Computed values

Q: What does r2SCAN meta-GGA give for Mo2SiP (Imm2)?
A: The principal component of the electric field gradient at the silicon site is 2.24 ×10²¹ V/m², the Si-site field-gradient asymmetry parameter is 0.96, the principal component of the electric field gradient at the phosphorus site is -0.98 ×10²¹ V/m² and the P-site field-gradient asymmetry parameter is 0.50.

Task: estimate the r2SCAN meta-GGA result for SrNi2Al9 (P6/mmm).
Answer: ρλ product along the least favorable axis 21.3 ×10⁻¹⁶ Ω m²

Task: estimate the r²SCAN+rVV10 result for Cd3In2Cl8 (C2/m).
Answer: density of states effective mass for electrons 0.51 mₑ, electron effective density of states (Nc) at 300 K 9.2e+18 cm⁻³, energy separation to the next conduction band 0.29 eV, effective hole mass 2.0 mₑ, m_dh* 6.3 mₑ and effective density of states in the valence band at 300 K 4e+20 cm⁻³

Q: What does HSE06 hybrid DFT give for the (10-10) surface of ordered Cd0.5Zn0.5Te (P3m1) (outermost layer ZnTe, subsurface CdTe, from the bulk band edges)?
A: The E_vac − E_CBM is 3.97 eV.

Q: What does r²SCAN with HSE06 band edges give for a beryllium dopant on a boron site in Li3BN2 (P21/c) (at the allowed chemical potentials that minimize its formation energy)?
A: The formation energy for E_F in the middle of the band gap is 1.06 eV.

Q: What does the study of doping limits (r²SCAN+rVV10, against HSE06's band edges) give for CaLa2S4 (I-42d)?
A: The n-type dopability limit below the conduction-band minimum (CBM) is -0.01 eV and the p-type doping limit above the VBM is 1.50 eV.

Q: What does r²SCAN+rVV10 give for C17H13CuIN3S (P-1)?
A: The energy above the hull (EAH) is 193 meV/atom, the cohesive energy is 5.14 eV per atom, the mass density is 1.96 g/cm3 and the E_form (SOC) is -0.015 eV per atom.

Task: estimate the HSE06 hybrid DFT result for SrLaCuTe2S (Cmcm).
Answer: ε_∞ 7.39, real part of the refractive index 2.72, n_max − n_min 0.045, sub-bandgap reflectance 0.214 and electronic polarizability 27.2 Å³ per formula unit

Q: What does r2SCAN meta-GGA give for Mo4C15O3N4Cl8 (Amm2)?
A: The minimum ħω_p over polarizations is 0.25 eV, the intermediate principal plasma energy normalized to the largest is 0.49, the α_sol (flat surface) is 61 %, the daylight transmittance at a film thickness of 10 nm is 92 %, the plasmonic figure of merit −ε′/ε″ at 633 nm is 0.00 and the reflectance at 633 nm is 33 %.

Task: estimate the r²SCAN+rVV10 result for ZnBePN3 (Cc).
Answer: bulk modulus B 216 GPa

Task: estimate the DFT-LDA result for a neutral native molybdenum interstitial in ordered W0.75Mo0.25S0.5Se1.5 (P-6m2) (cell size N_atoms = 36).
Answer: calculated occupied-unoccupied gap 0.000 eV

Q: What does r2SCAN meta-GGA give for Sr2PdAlO6 (I4/m)?
A: The per-atom electron population of the occupied Pd(4d) states is 7.7, the Pd 4d-band center vs. E_F (occupied states) is -4.57 eV, the per-atom electron population of the occupied Al(3p) states is 0.6, the Al 3p-band center vs. E_F (occupied states) is -4.31 eV, the per-atom electron population of the occupied O(2p) states is 5.1 and the O 2p-band center vs. E_F (occupied states) is -2.33 eV.

Task: estimate the r²SCAN+D3(BJ) result for ordered Ti0.25Zr0.75SSe (P3m1).
Answer: Voigt–Reuss–Hill shear modulus 18.57 GPa, Hill Young's modulus E_H 47.98 GPa, single-crystal elastic constant C11 134.8 GPa, single-crystal elastic constant C12 48.98 GPa, single-crystal elastic constant C13 10.75 GPa and single-crystal elastic constant C33 32.10 GPa

Q: What does HSE06 with spin–orbit coupling give for electrons in the conduction band of Ba2ZnF6 (I4/mmm)?
A: The thermoelectric power at 300 K and a carrier density of 1e+18 cm⁻³ is -420 μV K⁻¹, the thermoelectric power at 300 K and a carrier density of 1e+19 cm⁻³ is -228 μV K⁻¹ and the thermoelectric power at 300 K and a carrier density of 1e+20 cm⁻³ is -77 μV K⁻¹.

Q: What does r²SCAN+rVV10 with HSE06 band edges give for a potassium dopant on a molybdenum site in molybdenite (MoS2) (P63/mmc) (remark: further charges may be stable)?
A: The emission linewidth at 300 K for electron capture by the -1 charge state is 0.22 eV.

Q: What does r2SCAN meta-GGA give for KBa5Hf4OsTcO18 (P2/m)?
A: The mass density is 8.00 g/cm3, the E_hull (compound itself excluded from the hull) is -3 meV/atom and the cohesive energy is 6.49 eV per atom.